Simulation summary

When a neutral vacancy on the nickel sublattice (V_Ni) in TiNi2Al3 (P-3m1) (24-atom host supercell) is calculated with PBE, the mean outward shift of the defect site's first shell of neighbours is -0.003 Å and the largest shift of a host atom is 0.038 Å.

When a neutral vacancy on the calcium sublattice (V_Ca) in Ca3PCl3 (Pm-3m) (28-atom host supercell) is calculated with PBE, the mean outward shift of the defect site's first shell of neighbours is 0.105 Å and the largest shift of a host atom is 0.113 Å.

When neutral cobalt on the platinum site (Co_Pt) in Co3PtGeSi3 (R3) (32-atom host supercell) is calculated with PBE, the mean outward shift of the defect site's first shell of neighbours is -0.073 Å and the largest shift of a host atom is 0.120 Å.

When a neutral vacancy on the boron sublattice (V_B) (site 1 of 2) in boron nitride (BN) (P-6m2) (36-atom host supercell) is calculated with rev-vdW-DF2, the mean outward shift of the defect site's first shell of neighbours is 0.108 Å and the largest shift of a host atom is 0.108 Å.

When a neutral vacancy on the nitrogen sublattice (V_N) (site 1 of 3) in ordered Sc0.8In0.2N (R-3m) (30-atom host supercell) is calculated with PBEsol, the mean outward shift of the defect site's first shell of neighbours is 0.044 Å and the largest shift of a host atom is 0.117 Å.

We ran PBE on a neutral vacancy on the oxygen sublattice (V_O) (next to 2 Ge and 1 Si) in ordered Si0.5Ge0.5O2 (Cmmm) (24-atom host supercell) and found that its mean outward shift of the defect site's first shell of neighbours is -0.067 Å and its largest shift of a host atom is 0.163 Å.

We ran PBEsol on a neutral vacancy on the oxygen sublattice (V_O) (site 6 of 8) in ordered Hf0.25Ti0.75O2 (Pm) (24-atom host supercell) and found that its mean outward shift of the defect site's first shell of neighbours is -0.133 Å and its largest shift of a host atom is 0.398 Å.